Simulation summary

Within vdW-DF-cx, hexagonal MoTaSe₄ (P-6m2) is found to have a unit cell volume of 124.1 Å³ and a number of formula units Z of 1.

Within LAK, PbCl2-type ThS2 (Pnma) is found to have a unit cell volume of 282.5 Å³ and a number of formula units Z of 4.

tetragonal Ir₂RhCo (I4/mmm) was studied in r2SCAN, where its unit cell volume equals 107.5 Å³, its number of formula units Z equals 2 and its volume per atom equals 13.44 Å³.

half-Heusler PtScSb (F-43m) was studied in r2SCAN+rVV10, where its unit cell volume equals 253.7 Å³, its number of formula units Z equals 4 and its volume per atom equals 21.14 Å³.

Within r2SCAN, tetragonal In₂GeSTe₂ (I4mm) is found to have a unit cell volume of 322.4 Å³, a number of atoms in the cell of 12 and a volume per atom of 26.87 Å³.

Within HSE06, tetragonal Zr₂HfAs₄ (I-42d) is found to have a unit cell volume (28 atoms) of 534.7 Å³.

monoclinic C₁₂H₂₀CoN₆O₈S₂ (C2/m) was studied in r2SCAN+rVV10, where its unit cell volume (98 atoms) equals 1005 Å³.

Within PBEsol, cubic BiPu₄P₃ (Pm-3m) is found to have a unit cell volume (8 atoms) of 194.7 Å³ and a volume per atom of 24.33 Å³.

VS2 (C2/m) was studied in r2SCAN+rVV10, where its unit cell volume equals 217.0 Å³ and its number of atoms in the cell equals 12.

Within MS0, cubic PbIrScMg (F-43m) is found to have a unit cell volume of 293.9 Å³ and a number of atoms in the cell of 16.

Within PBEsol, PdTe2 (P-3m1) is found to have a unit cell volume of 71.69 Å³ and a number of atoms in the cell of 3.

Within LDA, Cs2PbZnF6 (Fm-3m) is found to have a unit cell volume (40 atoms) of 678.1 Å³.

trigonal Ta₂AcCs₃O₈ (P-3m1) was studied in r2SCAN, where its unit cell volume (14 atoms) equals 313.3 Å³.

KNaCa2Br6 (R3) was studied in r2SCAN+rVV10, where its unit cell volume (hexagonal axes, 30 atoms) equals 973.5 Å³ and its volume per atom equals 32.45 Å³.

Within SevenNet-0 (machine-learned potential), HfNbMn2 (P4/mmm) is found to have a unit cell volume (4 atoms) of 59.92 Å³.

Within r2SCAN, tetragonal Pd₃RuSc₄ (P4/mmm) is found to have a unit cell volume (8 atoms) of 139.5 Å³ and a volume per atom of 17.44 Å³.

monoclinic Nb₄AsP₃ (Cm) was studied in PBE, where its unit cell volume (32 atoms) equals 528.9 Å³.

triclinic In₂Si₄O₁₁ (P-1) was studied in HSE06+D3, where its unit cell volume (Z = 1) equals 252.6 Å³.

Rb2Zn2W3O12 (R3) was studied in r2SCAN, where its unit cell volume (hexagonal axes) equals 955.3 Å³, its number of atoms in the cell equals 57 and its volume per atom equals 16.76 Å³.

Within r2SCAN+rVV10, hexagonal ScBeCH (P-6m2) is found to have a unit cell volume of 31.68 Å³ and a number of formula units Z of 1.

monoclinic Ga₄In₂PSb₃As₂ (Pm) was studied in SevenNet-l3i5 (machine-learned potential), where its unit cell volume (Z = 1) equals 337.3 Å³.

tetragonal Ru₂ScZr₂Mg (I4/mmm) was studied in PET-OMAD-S (machine-learned potential), where its unit cell volume (Z = 4) equals 443.6 Å³.

Within TM, rhombohedral VInMg₂O₆ (R3) is found to have a unit cell volume (hexagonal axes, 30 atoms) of 320.0 Å³.

B2 PtTi was studied in PET-OMAD-S (machine-learned potential), where its unit cell volume equals 30.89 Å³ and its number of formula units Z equals 1.